Calculated properties

PmTb4N5 (I4/m) by r²SCAN (remark: 4f levels left out) → energy above hull 10 meV/atom, density 9.24 g/cm³
triclinic C7H7Cl2CuN7 (P-1, no. 2) by r²SCAN+rVV10 → energy above hull 389 meV/atom, cohesive energy 4.55 eV/atom, density 1.91 g/cm³
monoclinic PuBaLiS3 (P2_1/m, no. 11) by r²SCAN+rVV10 → energy above hull 12 meV/atom, cohesive energy 4.89 eV/atom, density 5.27 g/cm³, formation energy with spin-orbit coupling -2.076 eV/atom
orthorhombic NaB15 (I2_12_12_1, no. 24) by r²SCAN → energy above hull 0.0 meV/atom, cohesive energy 5.95 eV/atom, density 2.53 g/cm³ [measured: NaB15 (Imma): density = 2.426 g/cm³ (single crystal, X-ray density)]